First-principles data

Q: What does r2SCANh give for Mg15BeSnSi15As24P8 (space group P1, #1)?
A: The conventional cell volume (Z = 1) is 1444 Å³.

Task: estimate the r2SCAN meta-GGA result for Y2IrO5 (space group C2/c, #15).
Answer: cell volume V 379.5 Å³ and number of atoms in the cell 32

Task: estimate the rev-vdW-DF2 result for HfMoSnS6 (space group Cm, #8).
Answer: volume of the conventional unit cell 378.1 Å³ and number of formula units Z 2

Q: What does r2SCAN+U give for Ti2W3O13 (space group C222_1, #20)?
A: The volume of the unit cell (72 atoms) is 935.3 Å³.

Task: estimate the r2SCAN+D4 result for Al(OH)3 (space group Cc, #9).
Answer: unit cell volume (28 atoms) 186.8 Å³

Task: estimate the r2SCAN+rVV10 result for NaCu2SbSe4 (space group I-42m, #121).
Answer: conventional cell volume (16 atoms) 396.8 Å³ and volume per atom 24.80 Å³

Q: What does SevenNet-0 (machine-learned potential) give for Zn3S2Te (space group I-4m2)?
A: The cell volume (Z = 2) is 277.7 Å³.

Q: What does PET-MAD-S 1.6+D3(BJ) (machine-learned potential) give for SnPb2Cd2S5 (space group Cm, #8)?
A: The unit-cell volume (Z = 2) is 468.4 Å³.

Task: estimate the DFT (PBEsol) result for PdCo3Ni4Ge4 (space group P3m1).
Answer: cell volume V 142.2 Å³ and number of formula units Z 1

Task: estimate the r2SCAN+D4 result for Cs2ZnGe3S8 (space group P21/c) (remark: it relaxed far from the starting structure).
Answer: unit cell volume (Z = 4) 1552 Å³

Task: estimate the DFT (PBEsol) result for Lu2InGaO6 (space group R3, #146).
Answer: cell volume V (hexagonal axes) 370.7 Å³ and number of formula units Z 3

Task: estimate the DFT-LDA result for Ni3Si (space group Fm-3m, #225).
Answer: unit-cell volume 162.4 Å³ and number of formula units Z 4

Q: What does HSE06 hybrid DFT give for Na2ZnCl2Br2 (space group Cmmm, #65)?
A: The cell volume (Z = 2) is 361.0 Å³ and the volume per atom is 25.78 Å³.

Q: What does r2SCAN+U+rVV10 give for CsFeI4 (space group I41/a)?
A: The conventional cell volume (24 atoms) is 1126 Å³.

Q: What does r2SCAN meta-GGA give for W2Al (space group I4/mcm, #140)?
A: The conventional cell volume is 183.2 Å³ and the number of atoms in the cell is 12.

Q: What does r2SCAN meta-GGA give for Ag5Cu2F12 (space group C2/m, #12)?
A: The volume of the conventional unit cell is 517.2 Å³ and the number of formula units Z is 2.

Task: estimate the DFT-LDA result for Li4IBr3 (space group Pm-3m, #221).
Answer: unit-cell volume 162.4 Å³, number of atoms in the cell 8 and volume per atom 20.30 Å³

Q: What does r2SCAN+rVV10 give for C8H16N2O2S2 (space group P21/c)?
A: The cell volume V is 567.0 Å³, the number of formula units Z is 2 and the volume per atom is 9.450 Å³.

Task: estimate the r2SCAN meta-GGA result for V3O4 (space group I4_132, #214).
Answer: unit cell volume (Z = 8) 577.4 Å³

Task: estimate the r2SCAN+rVV10 result for LiH2SeI (space group Pmma, #51).
Answer: volume of the unit cell (Z = 2) 207.4 Å³ and volume per atom 20.74 Å³

Q: What does r2SCAN meta-GGA give for Ba3Sn2 (space group R-3, #148)?
A: The unit cell volume (hexagonal axes, Z = 9) is 2043 Å³.

Q: What does r2SCAN meta-GGA give for BP (space group P6_3/mmc, #194)?
A: The unit cell volume (4 atoms) is 41.19 Å³ and the volume per atom is 10.30 Å³.

Q: What does r2SCAN+D3(BJ) give for Pt5Se7Te3 (space group Cm, #8)?
A: The cell volume V is 655.4 Å³ and the number of formula units Z is 2.

Q: What does rigid-ion Morse (force field) give for Zn2GeO4 (space group I-42d, #122)?
A: The conventional cell volume is 337.2 Å³ and the number of formula units Z is 4.

Task: estimate the r2SCAN+U+rVV10 result for Cu2Mg(PO4)2 (space group P1, #1).
Answer: cell volume V (13 atoms) 139.8 Å³

Task: estimate the PBE+D3 result for Be3La2P4 (space group P-6m2, #187).
Answer: conventional cell volume 195.9 Å³ and number of formula units Z 1

Task: estimate the rev-vdW-DF2 result for WTeSe (space group C2/m, #12).
Answer: volume of the unit cell 285.4 Å³ and number of formula units Z 4

Q: What does r2SCAN meta-GGA give for LaCd2SbO6 (space group P-1, #2)?
A: The unit cell volume (Z = 2) is 269.0 Å³.

Q: What does r2SCAN meta-GGA give for FePdAl2 (space group Fm-3m, #225)?
A: The conventional cell volume is 212.0 Å³ and the number of atoms in the cell is 16.

Q: What does MACE-MPA-0 (machine-learned potential) give for Li2TlAsS4 (space group I-42m, #121)?
A: The unit cell volume (16 atoms) is 369.8 Å³.

Task: estimate the GFN1-xTB (tight binding) result for Al4AsP3 (space group P-43m, #215).
Answer: cell volume (8 atoms) 171.4 Å³ and volume per atom 21.43 Å³

Task: estimate the SCAN result for ZrCuIn (space group F-43m, #216).
Answer: volume of the unit cell (Z = 4) 234.8 Å³